Computed values

1. CsBiHgCl6 (space group P312): r²SCAN+rVV10 electric field gradient V<sub>zz</sub> at Cs -3.18 ×10²¹ V/m², Cs quadrupolar asymmetry parameter η<sub>Q</sub> 0.00, Cs quadrupolar coupling constant C<sub>Q</sub> (absolute value) 0.264 MHz, Cs NQR frequency ν<sub>NQR</sub> (highest line) 0.057 MHz, Bi quadrupolar asymmetry parameter η<sub>Q</sub> 0.00
2. SrIr2SnSb (space group P4/nmm), (100) surface, 6.6 Å film: r²SCAN E<sub>vac</sub> − E<sub>F</sub> 3.77 eV
3. α-BaCu<sub>2</sub>Se<sub>2</sub>, neutral V<sub>Ba</sub>, at the Ba-rich extreme: r²SCAN defect formation energy without geometry optimisation 4.45 eV, ΔM<sub>net</sub> 0.0 μB
4. orthorhombic Dy<sub>3</sub>GaO<sub>6</sub> (space group Cmc2<sub>1</sub>, no. 36): r²SCAN shifted to the HSE06 gap (remark: 4f levels left out) direct-transition absorption onset at α = 1 × 10⁴ cm⁻¹ 5.56 eV, theoretical onset energy in excess of the band gap E<sub>g</sub> 0.24 eV, direct-transition absorption onset at α = 10 × 10⁴ cm⁻¹ 6.24 eV, α<sub>direct</sub> at λ = 589 nm 0.00 per μm, ideal solar cell efficiency for a 0.5 μm thick absorber with direct absorption only 0.0 %